Computed values

PBE+D3(BJ) run on TiMo2ReS8 [P3m1, trigonal] (remark: another spin order may be lower) finished: magnetic moment = 0.57 μB/formula unit
HSE06 run on Zn(NO3)2 [Pa-3, cubic] finished: net magnetic moment = 0.00 μB per formula unit
r2SCAN run on LaPd2 [P-62m, hexagonal] finished: total spin moment per formula unit = 0.00 μB
r2SCAN run on NaSc6N2 [P-3m1, trigonal] (remark: the magnetic order is undecided) finished: magnetic moment per formula unit = 0.00 μB
r2SCAN run on Na3Np2PuS6 [C2/m, monoclinic] finished: net moment m per formula unit = 13.00 μ_B
r2SCAN+rVV10 run on Cu2MgGeTe4 [I-42m, tetragonal] finished: magnetic moment per formula unit = 0.00 μB
r2SCAN run on SrLaCu4 [Immm] finished: total magnetic moment per formula unit = 0.00 μB
r2SCAN+rVV10 run on Na13Cd2 [P-1] finished: total magnetic moment = 0.00 μB/formula unit
r2SCAN run on HfRuSi [P-62m, hexagonal] finished: net moment m per formula unit = 0.00 μ_B
r2SCAN run on PuNi2Ga [Pmma, orthorhombic] finished: magnetic moment = 0.00 μB per formula unit
r2SCAN run on CeNBr [P4/nmm, tetragonal] finished: magnetic moment per formula unit = 0.00 μB
LDA run on MnRuI6 [C2/m, monoclinic] (remark: another spin order may be lower) finished: total magnetic moment per formula unit = 5.06 μB
LDA (VWN) run on Co3Pt2Ni3 [P-4m2, tetragonal] (remark: another spin order may be lower) finished: magnetic moment = 7.36 μB/formula unit
r2SCAN+rVV10 run on K6CoSe4 [P63mc, hexagonal] finished: magnetic moment = 0.00 μB/formula unit
r2SCAN+rVV10 run on YInS3 [R3m, rhombohedral] finished: net moment m per formula unit = 0.00 μ_B
LDA run on rock-salt TmN (remark: other calculations of this phase find no net moment) finished: total magnetic moment = 1.98 μB/formula unit
r2SCAN+rVV10 run on BaHgSe2 [Pmc21, orthorhombic] finished: magnetic moment = 0.00 μB per formula unit
r2SCAN run on BaRh6Si4 [P-6m2] finished: magnetic moment = 0.00 μB/formula unit
LDA run on TaRuAgCo [Pmmm, orthorhombic] (remark: another spin order may be lower) finished: net moment m per formula unit = 0.6 μ_B
r2SCAN+rVV10 run on hemimorphite (Zn4Si2O7(OH)2·H2O) finished: magnetic moment = 0.00 μB per formula unit
r2SCAN run on ScZn2Ge [P4/mmm, tetragonal] finished: total magnetic moment per formula unit = 0.00 μB
HSE06 run on La2NiMnO6 [P21/c, monoclinic] finished: magnetic moment = 5.0 μB/formula unit
AM05 run on CoSi [Pmmn, orthorhombic] finished: total spin moment per formula unit = 0.36 μB
r2SCAN+rVV10 run on K2HgGeSe4 [I-42m, tetragonal] finished: total magnetic moment = 0.00 μB per formula unit
r2SCAN+U+rVV10 run on Mn2VCl6 [C2/m, monoclinic] finished: total magnetic moment = 0.00 μB/formula unit
r2SCAN+rVV10 run on GeIBr [F-43m, cubic] finished: total magnetic moment per formula unit = 0.00 μB
LDA+U run on Ba3FeSn2O9 [P-3m1, trigonal] finished: total magnetic moment = 4.17 μB per formula unit
PBEsol+U+SOC run on EuAgCuGe2 [F222] (remark: another spin order may be lower) finished: total spin moment = 6.95 μB/formula unit
r2SCAN run on SrMg2H6 [P4/mmm, tetragonal] finished: net moment = 0.00 μB/formula unit
LDA run on MnPd2PtNi4 [P4/mmm, tetragonal] (remark: another spin order may be lower) finished: magnetic moment per formula unit = 5.78 μB
PBEsol run on Fe4Rh5Zn [P4/mmm, tetragonal] (remark: another spin order may be lower) finished: net magnetic moment = 17.16 μB/formula unit
r2SCAN+rVV10 run on ScNiZn3Bi4 [P3, trigonal] (remark: the magnetic order is undecided) finished: net moment = 0.1 μB/formula unit